| formula | space group | system | method | remark | result |
|---|---|---|---|---|---|
| ordered Na₀.₇₅Li₀.₂₅I | Cmmm | neutral Li vacancy, vs. pure elements, 32 atoms/cell | LDA | doubtful: it includes the strain energy of another functional's geometry | formation energy 3.50 eV |
| rhombohedral Sb(0001)/tetragonal CaMoO₄(001) stack | - | - | r2SCAN+rVV10 | this method failed a lab check: work of separation | work of separation 0.291 J/m² |
| Sc₂Fe₁₇ | R3̄m | in the Y₂Fe₁₇ lattice | r²SCAN | - | density of states within about 0.4 eV of the Fermi level 0.572 states/eV per atom; spin polarisation near the Fermi level -42.81 %; largest spin moment on one atom 2.770 μB |
| La₈Bi₅Te | I4̄ | - | r2SCAN+rVV10 | metallic, and in good metals electrons carry most of the heat | Debye temperature 188 K; minimum lattice thermal conductivity 0.37 W/(m K) |
| W₅Ge₃ | I4/mcm | Ge–W antisite pair, charge: 0 | r²SCAN | - | energy to exchange two nearby atoms 1.18 eV |
| ZnBe₃Te₄ | I4̄2m | - | HSE06 | - | calculated least direct gap 2.75 eV; calculated band gap with spin-orbit coupling 2.44 eV |
| K3NbS4 | Pnma | - | r2SCAN+rVV10 and r2SCAN | - | electron Frohlich coupling 6.63; hole Frohlich coupling 5.32; hole polaron binding 121 meV; mean longitudinal polar phonon 21 meV |
| LuB₂C | Pbam | neutral Lu vacancy, 32-atom supercell | r2SCAN+SOC | - | density of states within about 0.4 eV of the Fermi level 0.164 states/eV per atom |
| Yb4Mg4Fe3H22 | P-43m | - | r²SCAN | - | colour CIELAB (L*) 47; colour CIELAB (a*) 2; colour CIELAB (b*) -2; colour CIELAB (C*) 3 |
| β-Ga₂O₃ | C2/m | F on the O site next to Mg on the Ga site | PBE0 | - | binding energy (positive if they attract) (F_O(+1) + Mg_Ga(0) → F_O–Mg_Ga(+1)) 0.44 eV; binding energy (positive if they attract) (F_O(+1) + Mg_Ga(-1) → F_O–Mg_Ga(0)) 0.75 eV |
| Ba2Sc2(B2O5)(BO3)2 | C2/c | neutral Ba vacancy, Ba-rich | r²SCAN | - | unrelaxed formation energy 11.05 eV; change of net moment 1.9 μB |
| HfNb2Mo3N6 | P312 | W substituting for Nb (site 2 of 2), 1 in 6 | MS1 | - | density of states within about 0.4 eV of the Fermi level 0.381 states/eV per atom |
| ordered Ge₀.₅Sn₂.₅C | Pmm2 | - | HSE06 | - | calculated band gap 0.00 eV |
| CrCo₄Ga₃ | P4/mmm | at p = 8 GPa | GGA-PBEsol | - | lattice constant a 2.808 Å; lattice constant c 11.15 Å; density 9.383 g/cm³; mean distance to the nearest neighbour 2.418 Å; shortest distance from Cr to its first shell of neighbours 2.394 Å; longest distance from Cr to its first shell of neighbours 2.394 Å |
| GdGaO₃ | R3̄c | - | r2SCANh | - | magnetic moment 1.40 μB/atom |
| amorphous Si47La36Y17 oxide | - | - | a learned potential | - | density 4.467 g/cm³; number density 69.338 atoms/nm³; mean coordination of the cations 5.670 |
| Hf₂TeS₆ | C2/m | P on the S site, 4i site at (0.49, 0, 0.74), under the growth conditions most favorable for the defect | r2SCAN+rVV10 with HSE06 band edges | further charges may be stable | formation energy with Fermi level at valence band top (charge +3) -0.18 eV; formation energy with Fermi level at valence band top (charge +2) 0.84 eV; formation energy with Fermi level at valence band top (charge +1) 1.54 eV; formation energy with Fermi level at valence band top (charge -1) 2.54 eV |
| Ti3S3Se2Te | R3 | +3.6% uniaxial strain along [0001] | HSE06+D3(BJ) | - | density of states within about 0.2 eV of the Fermi level 0.163 states/eV per atom; energy relative to the unstrained cell 4.111 meV/atom; uniaxial stress, positive in tension 1.707 GPa |
| tetragonal Lu₂Ge₂O₇ | - | - | HSE06 | - | calculated band gap 5.65 eV |
| PbIn8O8 | Fm-3m | - | r²SCAN | - | volume 18.0 Å³/atom |
| CdBr₂ | P6₃mc | - | r2SCAN+rVV10 | - | electrons per atom (filled shells, Cd 4d) 10; band centre from the valence band top (filled shells, Cd 4d) -6.94 eV; electrons per atom (filled shells, Br 4p) 5.6; band centre from the valence band top (filled shells, Br 4p) -1.37 eV |
| Mg₅Al₂Sb₆ | Pbam | - | r2SCAN+rVV10 | - | electrons per atom (filled shells, Al 3p) 2.0; electrons per atom (filled shells, Sb 5s) 1.7; band centre from the Fermi level (filled shells, Sb 5s) -9.56 eV; electrons per atom (filled shells, Sb 5p) 4.3; band centre from the Fermi level (filled shells, Sb 5p) -2.86 eV |
| Mg₂HfZn₉ | R3̄m | - | r²SCAN | - | field gradient Vzz (Mg) -0.12 ×10²¹ V/m²; field gradient's asymmetry (Mg) 0.00; quadrupole coupling size (Mg) 0.588 MHz; highest NQR line (Mg) 0.176 MHz; field gradient Vzz (Hf) 8.59 ×10²¹ V/m²; field gradient's asymmetry (Hf) 0.00 |
| LaRuIn | Pnma | - | r²SCAN | - | interband ε2 (0.5 eV) 54; interband ε2 (0.75 eV) 43; interband ε2 (1 eV) 47; interband ε2 (1.25 eV) 41; interband ε2 (1.5 eV) 32; interband ε2 (2 eV) 22 |
| Sc₂Ti₂O₇ | C2/m | - | HSE06 | - | calculated band gap 5.51 eV |
| (101̄0) YPdZn surface | P6̄2m | 18.7 Å thick film | HSE06 | doubtful: it includes the strain energy of another functional's geometry | surface energy 1.35 J/m2 |
| ordered K₁.₅Rb₀.₅AgBi | Pm | - | LC-ωPBE | - | lowest optical phonon at the zone centre (negative if imaginary) 46.78 cm⁻¹ |
| Cs₄CaMn₃Cl₁₂ | Im3̄m | - | r2SCAN+U+rVV10 | - | electron effective mass 2.40 m_e |
| Ca₄SnS₅ | I4 | p-type conduction | HSE06+SOC | - | Seebeck coefficient at 300 K (doping 1e+18 per cm³) 605 μV/K; Seebeck coefficient at 300 K (doping 1e+19 per cm³) 407 μV/K; Seebeck coefficient at 300 K (doping 1e+20 per cm³) 208 μV/K; Seebeck coefficient at 300 K (doping 1e+21 per cm³) 22 μV/K |
| PH₄Br | P4/nmm | - | HSE06 | - | calculated least direct gap 5.42 eV |
| Li₂NiO₂ | R3̄m | - | rev-vdW-DF2 | - | magnetic moment 0.40 μB/atom |
| MnV₄O₁₂ | P1 | - | r2SCAN+U | - | Neel temperature 2.5 K; mean field temperature 4.1 K; Curie Weiss temperature -2.9 K; magnon bandwidth 0.80 meV; fastest magnon speed 0.44 km/s; slowest magnon speed 0.15 km/s |